Simulation summary

[evGW0@r2SCAN] SrCa2Ga4O9 (R32), on the lattice of SrCa2In4O9: theoretical smallest direct gap = 2.736 eV